Simulation summary

1. B2CaO8Si2 (P-1): DFT-r2SCAN hole effective mass along a direction 5° from [110] 1.3 m₀, hole effective mass along a direction 5° from [1−10] 3.1 m₀
2. BiCrSe3 (P21/m): r2SCAN+rVV10 hole effective mass along a direction 2° from [10−1] 0.30 m₀, hole effective mass along a direction 16° from [101] 1.1 m₀, hole effective mass along b 1.1 m₀
3. CuF7TlZr (Cmcm): DFT-r2SCAN hole effective mass along b 38 m₀
4. BaO12P2W2 (P21/c): DFT-r2SCAN hole effective mass along b 11 m₀, effective hole mass along a direction tilted 19° from the normal to the b–c plane 14 m₀, hole mass 19° off the c-axis 23 m₀
5. V5O9 (P1): r2SCAN+U hole mass mh at 11° off the b-axis 1.6 m₀, mh at 7° to [100] 2.8 m₀
6. AmLa3O7 (Cmcm): DFT-r2SCAN hole effective mass along b 3.1 m₀, hole effective mass along a 4.0 m₀, effective mass of holes in the c direction 4.6 m₀
7. Ho3K4Se8Sm (R-3m): r2SCAN+rVV10 effective mass of holes in the a–b plane 0.50 m₀, effective mass of holes in the c direction 2.9 m₀
8. F12Rb5Ti2 (P1): r2SCAN+U hole effective mass along a 21 m₀
9. CaPaS6Ta (P-31c): r2SCAN+rVV10 effective mass of holes in the a–b plane 4.4 m₀, effective mass of holes in the c direction 1.1 m₀
10. Na3Mg2MoO6 (C2/m): r2SCAN+U hole effective mass along b 7.5 m₀, mh at 6° to [100] 15 m₀
11. Sc2SrTe4 (Cmcm): r2SCAN+rVV10 effective mass of holes in the c direction 0.28 m₀, hole effective mass along b 0.65 m₀, hole effective mass along a 1.0 m₀
12. CsMgPmTe3 (P21/m): r2SCAN+rVV10 hole effective mass along b 0.53 m₀, effective hole mass along a direction tilted 20° from the normal to the b–c plane 0.92 m₀, hole mass 20° off the c-axis 3.1 m₀